Computed values

At the r2SCAN with spin–orbit coupling level, electrons in In7GaP8 [F-43m] shows a Seebeck coefficient (1e+18 cm⁻³ doping, 900 K) of -350 μV K⁻¹, a Seebeck coefficient (1e+19 cm⁻³ doping, 900 K) of -173 μV K⁻¹ and a Seebeck coefficient (1e+20 cm⁻³ doping, 900 K) of -82 μV K⁻¹.
According to mBEEF, WZrS2Se2 [P3m1] (using the WVS2Se2 cell parameters) has a theoretical band gap of 0.0 eV.
At the r2SCAN level, IrZnIn4 [I4/mcm] shows a shortest Ir–Zn bond length of 2.62 angstrom and a shortest Ir–In bond length of 2.85 angstrom.
According to r2SCAN, AgMg2GaSe4 [I-42m] has a mean atomic volume of 26 A^3/atom.
According to PET-MAD-S 1.6 (machine-learned potential), Au2Al2SeS3 [C2] has an E_form of -0.7 eV/atom.
According to r2SCAN+rVV10, K4AuHI2 [P2/m] has a n(K 3p) per atom summed over filled states of 6.0, an occupied K 3p band center relative to the valence band maximum of -13.10 eV, a n(Au 5d) per atom summed over filled states of 9.9, an occupied Au 5d band center relative to the valence band maximum of -1.77 eV, a n(H 1s) per atom summed over filled states of 1.6 and an occupied H 1s band center relative to the valence band maximum of -0.11 eV.
At the r2SCAN+rVV10 level, LiSr3Bi2H [Pnma] shows an average QTAIM charge of Li of 0.85 e, an average QTAIM charge of Sr of 1.39 e, an average QTAIM charge of Bi of -2.10 e and an average QTAIM charge of H of -0.82 e.
According to r2SCAN+U+rVV10, Cu4V6WTcO24 [P21/c] has a magnetization M of 0.0 μB per atom.
According to r2SCAN, Sc2Cu4As5 [I4/mmm] has a theoretical band gap of 0.0 eV.
At the r2SCAN level, TaRu3 [P-6m2] shows a vib. free energy (50 K) of 30 meV per atom, a vib. free energy (100 K) of 27 meV per atom, a vib. free energy (200 K) of 8 meV per atom, a vib. free energy (298 K) of -21 meV per atom, a vib. free energy (600 K) of -155 meV per atom and a vib. free energy (1000 K) of -392 meV per atom.
According to the study of a defect (r2SCAN, against HSE06's band edges), interstitial Cu (Cu_i) in In2(CN2)3 [R-3c] has a defect formation energy for a midgap Fermi level, minimized over the allowed atomic chemical potentials of 0.96 eV and a midgap interstitial formation energy E_form relative to the elemental phase of 0.96 eV.
At the vdW-DF2 level, Pd2Ni [P-3m1] shows a magnetization M of 0.5 μB per atom.
According to r2SCAN+rVV10, TaPdTe2 [P21/c] has a (ρλ)_max (worst transport axis) of 103 ×10⁻¹⁶ Ω m².
At the r2SCAN+rVV10 level, Ba2YInS5 [Cmc21] (for T = 300 K) shows a frequency at which the normalised accumulated lattice thermal conductivity for 100 nm crystallites reaches 50% of 54 cm⁻¹ and a frequency at which the normalised accumulated lattice thermal conductivity for 100 nm crystallites reaches 90% of 131 cm⁻¹.
At the r2SCAN level, Ca2NiRhZn [Imm2] shows an intensity reflection coefficient at 450 nm of 47 %, an intensity reflection coefficient at 550 nm of 50 %, an intensity reflection coefficient at 633 nm of 52 % and an intensity reflection coefficient at 650 nm of 52 %.
At the r2SCAN+SOC level, La2Cu2O5 [Pbam] (+1.6% equibiaxial strain in (100)) shows a density of electronic states g(E) within roughly 0.4 eV on either side of the Fermi level of 0.237 states/eV per atom.
According to r2SCAN, Zr3Cu4Si6 [I4/mmm] has a volume-normalised absorption cross-section of a small spherical particle in water over 400–700 nm of 13 μm²/μm³ and a volume-normalised absorption cross-section of a small spherical particle in water over 700–1350 nm of 4.4 μm²/μm³.
At the r2SCAN level, Mo4SnGeC2 [P-6m2] shows a crystal density of 8.87 g/cm^3.
At the Boltzmann equation in r2SCAN+rVV10 level, MgCd4Te5 [I-4m2] shows a fractional contribution of intermode tunnelling to κ_ph at T = 300 K from the phonon Boltzmann equation in r2SCAN of 2.66 %, a r2SCAN Boltzmann-transport lattice thermal conductivity anisotropy (highest/lowest direction) at 300 K of 1.25, a lowest directional κ_L at 300 K (r2SCAN, phonon BTE) of 3.02 W m⁻¹ K⁻¹, a mean ratio of phonon line width to phonon frequency at 300 K (DFT-BTE, r2SCAN) of 2.18 % and an average lattice thermal conductivity at 300 K from the Boltzmann transport equation with r2SCAN of 3.52 W m⁻¹ K⁻¹.
According to r2SCAN, Co3NiN [Pm-3m] has a shortest Co–N bond length of 1.85 angstrom and a shortest Co–Ni bond length of 2.62 angstrom.
At the r2SCAN+rVV10 level, C20H16Cl2O4 [P-1] shows a distance to the convex hull of 241 meV per atom, an E_coh per atom of 5.09 eV/atom and a crystal density of 1.56 g/cm^3.
At the r2SCAN level, the (201) surface of Pt3InSn5 [C2/m] shows a workfunction of 4.3 eV.
At the r2SCAN level, lanthanum heptatantalate [P-6c2] shows an averaged LO-phonon energy E_LO of 80 meV.
At the r2SCANh level, TlScZr3Ti4O16 [P1] shows a magnetization M of 0.0 μB per atom.
At the r2SCAN level, V2Mo4Ga3C3 [C2/c] shows an average QTAIM charge of V of 1.23 e, an average QTAIM charge of Mo of 0.83 e, an average QTAIM charge of Ga of -0.37 e and an average QTAIM charge of C of -1.56 e.
At the r2SCAN+U level, Cu6CoO8Cl [Fm-3m] shows a mean free path at which the normalized cumulative κ_ph reaches 0.5 at 300 K in r²SCAN+U BTE calculations of 47.9 nm and a four-phonon contribution to the total scattering rate of heat-carrying phonons at 300 K (BTE, r2SCAN+U) of 8.7 %.
At the HSE06 level, a N–N defect pair (N_B–N_B) in h-boron nitride (remark: the host may rearrange around N_B–N_B(-1); the host may rearrange around N_B(-1)) shows an E_b for (N_B-N_B)^{1-} formed from N_B^{1-} + N_B^{0} (positive = bound) of 0.61 eV.
According to mBJ, ScGa2AlN4 [P-42m] has a theoretical band gap of 3.7 eV.
At the r2SCAN level, AuCu on InGaP2(110) shows an interfacial energy σ of 0.71 J m-2.
At the r2SCAN+rVV10 level, KNa2NpCl6 [R3] shows a mean atomic volume of 28 A^3/atom.
At the r2SCAN level, La2RhIrB2N2 [P-4m2] shows an intensity reflection coefficient at 450 nm of 41 %, an intensity reflection coefficient at 550 nm of 41 %, an intensity reflection coefficient at 633 nm of 42 % and an intensity reflection coefficient at 650 nm of 42 %.
According to r2SCAN+rVV10, Sr4SiP4 [P-43n] has a density-of-states mass of conduction electrons of 1.4 m₀, a N_C (300 K) of 4.1e+19 per cm³, an energy difference between the first and second conduction bands of 0.00 eV, an effective hole mass of 2.5 m₀, a hole density-of-states effective mass of 5.4 m₀ and a hole effective density of states (Nv) at 300 K of 3.2e+20 per cm³.